First-principles data

Task: estimate the DFT-r2SCAN result for CaPd<sub>9</sub>Hg<sub>2</sub>(116) surface (space group I4/mmm).
Answer: γ<sub>surf</sub> 1.15 J/m2

Task: estimate the DFT-HSE06 result for Mg5AsP7 (space group Cm).
Answer: calculated E<sub>g</sub> 1.03 eV

Q: What does DFT-r2SCAN give for MgAl<sub>2</sub>B<sub>6</sub> (space group P6/mmm)?
A: The smallest boron–boron separation d<sub>min</sub> is 1.72 Å, the nearest-neighbour Al–B distance is 2.40 Å and the nearest-neighbour Mg–B distance is 2.41 Å.

Task: estimate the r²SCAN shifted to the HSE06 gap result for KAc(SO<sub>4</sub>)<sub>2</sub> (space group P-1).
Answer: refractive index in the long-wavelength limit 1.66, electronic contribution to the dielectric constant 2.74, refractive index at 589 nm 1.67, double refraction at long wavelengths 0.025, optical birefringence at 589 nm 0.027 and Abbe number V<sub>d</sub> 80

Q: What does r²SCAN+U give for Ca<sub>3</sub>MnO<sub>4</sub> (space group C2/m) (T = 300 K)?
A: The cubic force at classical thermal amplitudes (% of harmonic) is 15, the 4ph percentage of the scattering rate of heat-carrying modes is 15 and the percent of lattice heat conduction due to interband phonon tunneling is 9.

Task: estimate the DFT-r2SCAN result for AlZr<sub>4</sub>N<sub>2</sub>S (space group P-6m2).
Answer: formation energy per atom -1.50 eV atom⁻¹

Task: estimate the r²SCAN+rVV10 with HSE06 band edges result for a native Tb interstitial (Tb<sub>i</sub>) in BaTb<sub>2</sub>S<sub>4</sub> (space group Pnma) (Δμ at the growth limit of lowest defect ΔH<sub>f</sub>) (remark: further charges may be stable).
Answer: ΔE<sub>f</sub>(q = +3) with the Fermi energy at the VBM -3.40 eV

Q: What does r²SCAN shifted to the HSE06 gap give for LiAgHfCl<sub>6</sub> (space group P-31c)?
A: The n<sub>o</sub>(589 nm) is 1.92 and the refractive index n in the crystallographic c direction at λ = 589 nm is 1.93.

As measured, TiO2 (anatase, I41/amd) has a band gap of 3.26 eV.
Q: What does evGW@r²SCAN give for TiO2 (space group I4/mmm)?
A: The calculated E<sub>g</sub> is 7.37 eV.

Q: What does r²SCAN+rVV10 with HSE06 band edges give for a native S interstitial (S<sub>i</sub>) in Bi<sub>2</sub>TeS<sub>2</sub> (space group R3m) (remark: further charges may be stable)?
A: The E<sub>ZPL</sub> (electron capture, initial charge +2) is 0.61 eV, the relaxation energy for electron capture in charge state +2 is 0.59 eV, the average phonon energy for electron capture in charge state +2 is 14 meV, the lower bound on the Huang–Rhys factor S for electron capture in charge state +2 is 41.0 and the classical CC-diagram barrier to nonradiative electron trapping by a defect of charge +2 is 0.00 eV.

Task: estimate the PBEsol+SOC result for MnPd<sub>3</sub> (space group R-3m).
Answer: magnetic moment 1.12 μ_B/atom

Task: estimate the DFT-r2SCAN result for the interface between Zr<sub>2</sub>Pd and AlGaAs<sub>2</sub>(110).
Answer: specific interface energy γ<sub>i</sub> -0.06 J/m2

Task: estimate the r²SCAN+rVV10 shifted to the HSE06 gap result for Rb3Sr2PaS6 (space group C2/m).
Answer: direct-transition absorption onset at α = 1 × 10⁴ cm⁻¹ 3.73 eV, calculated E<sub>onset</sub> − E<sub>g</sub> 0.27 eV, direct-transition absorption onset at α = 10 × 10⁴ cm⁻¹ 3.79 eV, direct absorption coefficient at 589 nm 0.00 per μm and ideal solar conversion efficiency of a 0.5 micron thick PV cell without phonon-assisted absorption 0.8 %

Q: What does r²SCAN+U and HSE06 give for hexagonal MnInO<sub>3</sub> (space group P6<sub>3</sub>cm) (remark: signs depend on the cell's orientation)?
A: The piezoelectric polarisation per unit strain, e<sub>15</sub> is 0.14 C m⁻², the piezoelectric polarisation per unit strain, e<sub>31</sub> is 0.14 C m⁻² and the piezoelectric polarisation per unit strain, e<sub>33</sub> is -0.56 C m⁻².

Q: What does r²SCAN+rVV10 give for Co(BC<sub>4</sub>N<sub>4</sub>)<sub>2</sub>·2H<sub>2</sub>O (space group C2)?
A: The saturation magnetization is 0.10 T.

Q: What does DFT-r2SCAN give for Tl<sub>2</sub>Sn<sub>2</sub>Si<sub>2</sub>O<sub>7</sub> (space group P-3m1)?
A: The V/N is 16.7 A^3/atom.

Task: estimate the r²SCAN+SOC result for TiWFe<sub>4</sub> (space group F-43m).
Answer: spin magnetisation 1.33 T

Q: What does DFT-r2SCAN give for PdAg2S (space group Cmcm) (remark: without LO-TO splitting)?
A: The highest Γ-point phonon frequency is 337 cm⁻¹.

Task: estimate the DFT-HSE06 result for Ga on Al's site next to Ti on Al's site in wurtzite AlN (space group P63mc).
Answer: net magnetic moment of the defect with charge +1 0 μB, net magnetic moment of the defect with charge 0 1 μB and net magnetic moment of the defect with charge -1 2 μB

Task: estimate the DFT-r2SCAN result for Ba<sub>2</sub>EuV<sub>2</sub>O<sub>8</sub> (space group R-3m).
Answer: number of 5p electrons per barium atom in filled states 5.9, occupied Ba 5p band center relative to the valence band maximum -13.89 eV, number of 5d electrons per europium atom in filled states 0.7, occupied Eu 5d band center relative to the valence band maximum -5.75 eV, number of 4f electrons per europium atom in filled states 6.9 and occupied Eu 4f band center relative to the valence band maximum -0.09 eV

Task: estimate the DFT-r2SCAN result for Y<sub>3</sub>Ir(001) surface (space group Pnma) (Ir-terminated, with Y beneath).
Answer: mean in-plane tensile surface stress -0.5 N/m

Q: What does DFT-r2SCAN give for Mg<sub>5</sub>Pt<sub>4</sub>Au(100) surface (space group P4/mmm) (terminated by 5 Mg, with Pt<sub>4</sub>Au beneath and, on the other side, Pt<sub>4</sub>Au-terminated, with 5 Mg beneath)?
A: The average surface energy of the two slab faces is 1.76 J/m2 and the tensile surface stress averaged over both faces and all in-plane directions is 0.9 N/m.

Q: What does DFT-r2SCAN give for Ru2FeGa (space group Fm-3m)?
A: The L* value is 82, the a* is 3, the CIE 1976 b* coordinate is -2 and the C* is 4.

Task: estimate the r²SCAN with HSE06 band edges result for a native F interstitial (F<sub>i</sub>) in La(CN<sub>2</sub>)F (space group Cmcm) (in equilibrium with the competing phases the host would decompose into).
Answer: ΔE<sub>f</sub>(q = +1) with the Fermi energy at the VBM 5.55 eV, ΔE<sub>f</sub>(q = 0) with the Fermi energy at the VBM 5.32 eV and ΔE<sub>f</sub>(q = -1) with the Fermi energy at the VBM 5.60 eV